DFT results

According to r2SCAN, a neutral sulfur-site vacancy in tetragonal ordered Ge0.5Si0.5S2 [I-4] (S-rich) has a formation energy before relaxation of 2.82 eV and a change in total magnetic moment of 0.0 μB. According to r2SCAN, a neutral Ir vacancy in IrSb [P63/mmc] (Ir-rich) has a formation energy before relaxation of 0.10 eV and a change in total magnetic moment of 0.0 μB. According to r²SCAN+rVV10, a neutral indium-site vacancy in CuAu-ordered In0.5Ga0.5Sb (In-rich) has a formation energy before relaxation of 3.09 eV. At the r2SCAN level, a neutral palladium-site vacancy in B20 PdGa (Pd-rich) shows a formation energy before relaxation of 1.88 eV and a change in total magnetic moment of 0.0 μB. According to r2SCAN, a neutral zirconium-site vacancy in tetragonal Pb4Zr3TiO12 [I4mm] (Wyck. 4b, frac. coords. 0 0.5 0.28, Zr-rich environment) (remark: Another defect let the crystal relax to a form that is 3 meV per atom lower, so the crystal is unstable at 0 K) has a formation energy before relaxation of 18.40 eV and a change in total magnetic moment of 2 μB. According to r2SCAN, a neutral La vacancy in LaMo6Se8 [R-3] (La-rich) has a formation energy before relaxation of 5.31 eV. At the r2SCAN level, a neutral rhodium-site vacancy in orthorhombic HfRhPdAu [Pmmm] (Rh-rich) shows a formation energy before relaxation of 2.73 eV and a change in total magnetic moment of 0.0 μB. At the r2SCAN level, a neutral sulfur-site vacancy in monoclinic CdZn2S3 [Cc] (Wyckoff position 4a at (0.14, 0.09, 0.39), S-rich limit) shows a formation energy before relaxation of 4.09 eV and a change in total magnetic moment of 0.0 μB. At the r2SCAN level, a neutral ruthenium-site vacancy in tetragonal Nb5Ru4Si4 [I4/m] (Ru-rich) shows a formation energy before relaxation of 2.67 eV and a change in total magnetic moment of 0.0 μB. According to r²SCAN+rVV10, a neutral P vacancy in La8PTe4S3 [R-3m] (P-rich) has a formation energy before relaxation of 4.83 eV. According to r²SCAN+rVV10, a neutral calcium-site vacancy in orthorhombic Ca4Rh [Cmce] (Wyckoff site 8f, x = 0, y = 0.16, z = 0.76, Ca-rich chemical potential) has a formation energy before relaxation of 1.82 eV and a change in total magnetic moment of 0.0 μB. According to r²SCAN+rVV10, a neutral selenium-site vacancy in monoclinic Sb2Se3 [C2/m] (4i site at (0.28, 0, 0.35), Se-rich conditions) has a formation energy before relaxation of 1.68 eV and a change in total magnetic moment of 0.0 μB.